- Ca2FeTaO6 (P21/c): r²SCAN+U isochoric heat capacity (50 K) 24 J/(mol K), isochoric heat capacity (100 K) 80 J/(mol K), isochoric heat capacity (200 K) 159 J/(mol K), isochoric heat capacity (298 K) 197 J/(mol K), isochoric heat capacity (600 K) 233 J/(mol K), isochoric heat capacity (1000 K) 243 J/(mol K)
- BaGaGeH (P3m1): r2SCAN isochoric heat capacity (50 K) 31.6 J/(mol K), isochoric heat capacity (100 K) 56.0 J/(mol K), isochoric heat capacity (200 K) 70.4 J/(mol K), isochoric heat capacity (298 K) 77.2 J/(mol K), isochoric heat capacity (600 K) 90.0 J/(mol K), isochoric heat capacity (1000 K) 95.6 J/(mol K)
- Sr7CaPt2O12 (R32): r2SCAN isochoric heat capacity (50 K) 86 J/(mol K), isochoric heat capacity (100 K) 220 J/(mol K), isochoric heat capacity (200 K) 383 J/(mol K), isochoric heat capacity (298 K) 458 J/(mol K), isochoric heat capacity (600 K) 521 J/(mol K), isochoric heat capacity (1000 K) 539 J/(mol K)
- Ba3Bi2Te2S4 (R-3m): r²SCAN+rVV10 isochoric heat capacity (50 K) 129 J/(mol K), isochoric heat capacity (100 K) 212 J/(mol K), isochoric heat capacity (200 K) 255 J/(mol K), isochoric heat capacity (298 K) 265 J/(mol K), isochoric heat capacity (600 K) 272 J/(mol K), isochoric heat capacity (1000 K) 274 J/(mol K)
- Ba3Mg2Sb4 (C2/m): r²SCAN+rVV10 isochoric heat capacity (50 K) 113.4 J/(mol K), isochoric heat capacity (100 K) 175.5 J/(mol K), isochoric heat capacity (200 K) 208.8 J/(mol K), isochoric heat capacity (298 K) 216.9 J/(mol K), isochoric heat capacity (600 K) 222.3 J/(mol K), isochoric heat capacity (1000 K) 224.1 J/(mol K)
- Ag2MnSnS4 (I-42m): r2SCAN isochoric heat capacity (50 K) 72.0 J/(mol K), isochoric heat capacity (100 K) 121.6 J/(mol K), isochoric heat capacity (200 K) 169.6 J/(mol K), isochoric heat capacity (298 K) 184.8 J/(mol K), isochoric heat capacity (600 K) 196.0 J/(mol K), isochoric heat capacity (1000 K) 198.4 J/(mol K)
- pyrope (Mg3Al2Si3O12): r2SCAN isochoric heat capacity (50 K) 22 J/(mol K), isochoric heat capacity (100 K) 96 J/(mol K), isochoric heat capacity (200 K) 236 J/(mol K), isochoric heat capacity (298 K) 326 J/(mol K), isochoric heat capacity (600 K) 436 J/(mol K), isochoric heat capacity (1000 K) 474 J/(mol K) [expt.: heat capacity 325.5 J/(mol K) (pyrope garnet, 300 K)]
- Ga2Se2S (Imm2): r²SCAN+rVV10 isochoric heat capacity (50 K) 37.5 J/(mol K), isochoric heat capacity (100 K) 74.5 J/(mol K), isochoric heat capacity (200 K) 105.5 J/(mol K), isochoric heat capacity (298 K) 115.0 J/(mol K), isochoric heat capacity (600 K) 122.0 J/(mol K), isochoric heat capacity (1000 K) 124.0 J/(mol K)